Calculated properties

Within SevenNet-l3i5 (machine-learned potential), ordered Ba0.5Ca0.5SnO3 (Pmm2) is found to have a volume of the conventional unit cell (10 atoms) of 141.6 Å³.
Within PET-OMat-S+D3(BJ) (machine-learned potential), Zn2SSe (P-4m2) is found to have a volume of the conventional unit cell of 84.07 Å³ and a number of formula units Z of 1.
Within r²SCAN+rVV10, HgBeTe2 (I-42d) is found to have a volume of the conventional unit cell of 443.0 Å³, a number of formula units Z of 4 and a volume per atom of 27.69 Å³.
Within DFT (PBEsol), Sn3Ge6Si (R3m) is found to have a volume of the conventional unit cell (hexagonal axes, 30 atoms) of 779.1 Å³ and a volume per atom of 25.97 Å³.
Within DFT (r2SCAN), Lu2AgRuO6 (Pnnm) is found to have a volume of the conventional unit cell (20 atoms) of 261.4 Å³.
Zr36Au17BC18 (P-6m2) was studied in DFT (r2SCAN), where its volume of the conventional unit cell (72 atoms) equals 1215 Å³.
In5Sn7 (I4mm) was studied in PET-MAD-S 1.6 (machine-learned potential), where its volume of the conventional unit cell equals 707.9 Å³, its number of formula units Z equals 2 and its volume per atom equals 29.50 Å³.
lutetium phosphate (I4_1/a) was studied in DFT (r2SCAN), where its volume of the conventional unit cell (24 atoms) equals 249.6 Å³ and its volume per atom equals 10.40 Å³.